formula  space group  case  functional  remark  result
Zn3Ta2O8  C2/c  -  r2SCAN  -  shear modulus 45.8 GPa; Young's modulus 123 GPa; Poisson ratio 0.35; density 7.16 g/cm³; hydrostatic bulk modulus 129 GPa; universal anisotropy index 0.96
P4/mbm Hf3Si2(110) on R-3m SnSb2Te4(0001)  -  -  r2SCAN+rVV10  this method failed a lab check: work of separation  work of separation 2.83 J/m²
Pb3Zn3(TeO6)(PO4)2  P321  -  r2SCAN  signs depend on the cell's orientation  piezoelectric stress coefficient (e11) 0.47 C/m²; piezoelectric stress coefficient (e14) 0.33 C/m²
Ir2CrAl  P4/mmm  -  r2SCAN  -  sizes of spin moments (with spin-orbit coupling, Cr) 2.49 μB
Pt3Sb2S2  I2_13  -  r2SCAN  -  states at Fermi level with spin-orbit coupling 0.21 per eV per atom
rock-salt dysprosium monoantimonide  -  -  r2SCAN+rVV10  -  reflectance (450 nm) 38 %; reflectance (550 nm) 38 %; reflectance (633 nm) 39 %; reflectance (650 nm) 39 %
Co2Si(P2O7)2  C2/c  -  r2SCAN+U  without LO-TO splitting  top optical phonon 1269 cm-1
PbRuTeO6  P312  (0001)-plane biaxial strain: +1%  SevenNet-0 (machine-learned potential)  -  lowest optical phonon at the zone centre (negative if imaginary) 67.39 cm⁻¹
V2Fe3Ge2  R3m  at 300 K  r2SCAN  -  lattice thermal conductivity (a) 19 W/(m K); lattice thermal conductivity (b) 19 W/(m K); lattice thermal conductivity (c) 17 W/(m K)
C2/m SrBi2O4(100) on R-3c PrAlO3(11-20)  -  -  r2SCAN+rVV10 with HSE06 band edges  4f levels left out  valence offset (film less substrate) 1.47 eV; conduction offset (film less substrate) -0.442 eV
GdCo2Si2  I4/mmm  -  r2SCAN  -  states at the Fermi level per eV per atom of its element (Gd 5d) 0.48; states at the Fermi level per eV per atom of its element (Gd 4f) 0.023; states at the Fermi level per eV per atom of its element (Co 3d) 0.53; states at the Fermi level per eV per atom of its element (Si 3p) 0.15
C16H20N2  P2_1/c  -  r2SCAN+rVV10  -  bulk over shear modulus 2.31; longitudinal sound speed 3.90 km/s; transverse sound speed 2.05 km/s; mean sound speed 2.29 km/s; Debye temperature 336 K; minimum lattice thermal conductivity 1.1 W/(m K)